Calculations on γ-TiAl [P4/mmm] with LDA yield a lowest optical phonon at the zone centre (negative if imaginary) of 271.8 cm⁻¹.

Calculations on alpha-HfSb2 with r²SCAN yield a density of 9.61 g/cm³, an energy above competing phases of -5 meV/atom, a cohesive energy of 4.29 eV/atom and a states at Fermi level of 0.16 per eV per atom.

With r²SCAN+rVV10, we obtain for Cs2 Li1 O4 P1 [Cmc2_1] a formation energy of -2.5 eV/atom.

Calculations on Ni3 Th1 Zn2 [Cmmm] with r²SCAN yield a density of 9.97 g/cm³, a cohesive energy of 4.19 eV/atom and a states at Fermi level of 0.69 per eV per atom.